BaAg₂GeSe₃S in P1, no. 1, mobile electrons by HSE06 with spin–orbit coupling → (S²σ/τ)_max at room temperature subject to abs(S) ≥ 100 μV/K 4.7 ×10¹⁰ W/(m K² s), (S²σ/τ)_max at T = 600 K subject to abs(S) ≥ 100 μV/K 13 ×10¹⁰ W/(m K² s), (S²σ/τ)_max at T = 900 K subject to abs(S) ≥ 100 μV/K 25 ×10¹⁰ W/(m K² s)
La17Al4Ge9N33 in F-43m by r2SCAN → occupation n_5d per La atom 1.3, lanthanum 5d band centre (filled states only, valence band top at zero) -2.08 eV, occupation n_4f per La atom 0.2, lanthanum 4f band centre (filled states only, valence band top at zero) -1.17 eV, occupation n_3p per Al atom 0.8, aluminum 3p band centre (filled states only, valence band top at zero) -2.86 eV
RaCoTeO₆ in C2, no. 5 by r2SCAN+U → average cobalt spin moment with its induced spin polarisation included 1 μB
AgBi₅Nb₄O₁₈ in Cm, no. 8 by r2SCAN+rVV10 → V/N 13.3 Å³/atom